With r2SCAN, we obtain for the (10-10) CoNbP surface in P-62m (film thickness 15.6 Å) a mean distance to the nearest neighbour of 2.329 Å, a distance between the film's outermost nuclei of 14.46 Å and a shortest distance between two atoms of 2.246 Å.
Calculations on the (11-20) CNNb2Ta2 surface in P3m1 (film thickness 4.7 Å) with r2SCAN yield a mean distance to the nearest neighbour of 2.078 Å, a distance between the film's outermost nuclei of 3.002 Å and a shortest distance between two atoms of 1.991 Å.
Calculations on AlBSb2 in R3m (+2.25% biaxial strain in the (10-10) plane, other dimensions held) with r2SCAN yield a mean distance to the nearest neighbour of 2.441 Å, a shortest distance from Sb to its first shell of neighbours of 2.312 Å and a longest distance from Sb to its first shell of neighbours of 2.744 Å.
Calculations on MgZnZr in P4/nmm (under +4.5% shear between [100] and [001]) with r2SCAN yield a mean distance to the nearest neighbour of 2.819 Å, a shortest distance from Mg to its first shell of neighbours of 2.773 Å and a longest distance from Mg to its first shell of neighbours of 3.239 Å.
With r²SCAN+rVV10, we obtain for a sheet of BiSbSnTe4 in P2/m (2 layers thick) a mean distance to the nearest neighbour of 3.054 Å, a height between the outermost atoms of 25.25 Å and a mean spacing of the layers of 14.10 Å.
With r2SCAN, we obtain for N2TaTi in P321 (in the unit cell of TaMoN2) a mean distance to the nearest neighbour of 2.059 Å and a mean distance from the Ti site to its first shell of neighbours of 2.122 Å.
With PBEsol, we obtain for Br4FeNa2 in Cmmm (up-up-down spin configuration) a mean distance to the nearest neighbour of 2.699 Å.
With r2SCAN, we obtain for Mn2N3Sr in Cmcm ((010) biaxial strain, ε_∥ = -2.25%, ε_⊥ = 0) a mean distance to the nearest neighbour of 1.968 Å, a shortest distance from Mn to its first shell of neighbours of 1.756 Å and a longest distance from Mn to its first shell of neighbours of 1.912 Å.
Calculations on the (010) Br4CaRb2 surface in C2/m (film thickness 10.8 Å) with HSE06 yield a mean distance to the nearest neighbour of 2.974 Å, a distance between the film's outermost nuclei of 10.01 Å and a shortest distance between two atoms of 2.737 Å.
With PBEsol, we obtain for the (001) rock-salt PuSb surface (film thickness 6.1 Å) a mean distance to the nearest neighbour of 3.092 Å, a distance between the film's outermost nuclei of 3.577 Å and a shortest distance between two atoms of 3.092 Å.
With PBEsol, we obtain for the (100) Co2Ni3Pt5 surface in C2/m (film thickness 16.3 Å) a mean distance to the nearest neighbour of 2.559 Å, a distance between the film's outermost nuclei of 15.20 Å and a shortest distance between two atoms of 2.447 Å.
With r2SCAN, we obtain for the (110) In2PdZr surface in P4/mmm (film thickness 6.8 Å) a mean distance to the nearest neighbour of 2.845 Å, a distance between the film's outermost nuclei of 4.772 Å and a shortest distance between two atoms of 2.729 Å.
Calculations on the (11-20) Mo3Ru5 surface in P-6m2 (film thickness 4.1 Å) with r2SCAN yield a mean distance to the nearest neighbour of 2.511 Å, a distance between the film's outermost nuclei of 2.573 Å and a shortest distance between two atoms of 2.318 Å.
With PBEsol, we obtain for a (100) film of Ni4Pd4Rh (around 8 Å in thickness, indices relative to the ordered structure's axes, outermost Ni exchanged for Au) a mean distance to the nearest neighbour of 2.600 Å, a height between the outermost atoms of 7.090 Å and a distance from a replaced site to the nearest atom of the rest of the film of 2.639 Å.
Calculations on Pt3Au2Cu in P-3m1 (-1.5% uniaxial strain along [1-100], other dimensions held) with r2SCAN yield a mean distance to the nearest neighbour of 2.680 Å, a shortest distance from Cu to its first shell of neighbours of 2.605 Å and a longest distance from Cu to its first shell of neighbours of 2.787 Å.
With r2SCAN, we obtain for B2 CoTi in Pm-3m (under +6.75% shear between [001] and [110]) a mean distance to the nearest neighbour of 2.505 Å, a shortest distance from Co to its first shell of neighbours of 2.505 Å and a longest distance from Co to its first shell of neighbours of 2.669 Å.
Calculations on Ir2MnSn in Fm-3m with PBEsol yield a mean distance to the nearest neighbour of 2.707 Å, a lattice constant a of 6.252 Å and a mean distance from the Sn site to its 8 nearest neighbours of 2.707 Å.
Calculations on the (010) GaPRb surface in C2/m (film thickness 4.0 Å) with HSE06 yield a mean distance to the nearest neighbour of 2.641 Å, a distance between the film's outermost nuclei of 3.463 Å and a shortest distance between two atoms of 2.311 Å.
With PBEsol, we obtain for the (100) CrN5Nb4 surface in I4/m (film thickness 10.3 Å) a mean distance to the nearest neighbour of 2.052 Å, a distance between the film's outermost nuclei of 9.630 Å and a shortest distance between two atoms of 1.921 Å.
With PBEsol, we obtain for a (001) film of Au2Cu3Al2 (about 13 Å thick (on the ordered crystal's own axes), with Si for the outermost Al) a mean distance to the nearest neighbour of 2.519 Å, a height between the outermost atoms of 10.89 Å and a distance from a replaced site to the nearest atom of the rest of the film of 2.422 Å.
With r2SCAN, we obtain for CaF6Si in Fm-3m (in the unit cell of CaTiF6) a mean distance to the nearest neighbour of 1.802 Å and a mean distance from the Si site to its 6 nearest neighbours of 1.716 Å.
Calculations on a (110) film of IO2PbSb (around 11 Å in thickness, indices relative to the ordered structure's axes, outermost I exchanged for Cl) with PBEsol yield a mean distance to the nearest neighbour of 2.289 Å, a height between the outermost atoms of 11.10 Å and a distance from a replaced site to the nearest atom of the rest of the film of 2.687 Å.
With PBEsol, we obtain for RhSe2Tl in R-3m (in the unit cell of KRhSe2) a mean distance to the nearest neighbour of 2.686 Å and a mean distance from the Tl site to its 6 nearest neighbours of 3.194 Å.